DFT results

Q: What does r²SCAN give for CaMgSn6 (P4/mmm)?
A: The intraband plasma frequency is 5.76 eV, the rms band velocity at the Fermi level is 9.52 ×10⁵ m/s, the ρ·λ is 15.4 ×10⁻¹⁶ Ω m², the lowest plasma frequency ωp is 5.73 eV, the ωp,max is 5.81 eV and the resistivity × MFP along the best axis is 15.1 ×10⁻¹⁶ Ω m².

Q: What does r2SCAN+rVV10 give for C15H11NO2S (P-1)?
A: The E_above_hull is 209 meV per atom, the cohesive energy is 5.27 eV/atom and the density is 1.49 g/cc.

Task: estimate the r2SCAN+rVV10 result for Fm-3m TiC(100) on P212121 BeO2H2(011).
Answer: minimum distance across the interface d_min 2.15 Å and interface dipole 1.53 eV

Q: What does r2SCAN+rVV10 give for C24H28B2N4Ni (P-1)?
A: The principal component of the electric field gradient at the nickel site is -15.8 ×10²¹ V/m², the Ni-site field-gradient asymmetry parameter is 0.07, the absolute value of eQV_zz/h at the nickel nucleus is 62.0 MHz, the highest-frequency Ni NQR line is 31.0 MHz, the principal component of the electric field gradient at the boron site is -0.49 ×10²¹ V/m² and the B-site field-gradient asymmetry parameter is 0.98.

Task: estimate the r²SCAN result for the (010) surface of Sb2O5 (Pnma) (on: cation) (remark: with the H2O split).
Answer: cation-site H2O adsorption energy -1.04 eV

Task: estimate the r2SCAN with HSE06 band edges result for interstitial H in YSnF7 (P21/c) (in the growth that favours it most).
Answer: ΔEf(q = +1) with the Fermi energy at the VBM -3.39 eV, ΔEf(q = 0) with the Fermi energy at the VBM 2.64 eV and ΔEf(q = -1) with the Fermi energy at the VBM 7.96 eV

Task: estimate the EAM (force field) result for Fe4Pt3Ni (Pmmm) (remark: without LO-TO splitting).
Answer: maximum zone-center phonon frequency (no LO-TO splitting) 259 cm-1

Q: What does HSE06+SOC give for mobile electrons in Sr2Pd3O8 (R-3m)?
A: The Seebeck coefficient at 300 K and a carrier concentration of 1e+18 cm⁻³ is -716 uV/K, the Seebeck coefficient at 300 K and a carrier concentration of 1e+19 cm⁻³ is -518 uV/K, the Seebeck coefficient at 300 K and a carrier concentration of 1e+20 cm⁻³ is -320 uV/K and the Seebeck coefficient at 300 K and a carrier concentration of 1e+21 cm⁻³ is -124 uV/K.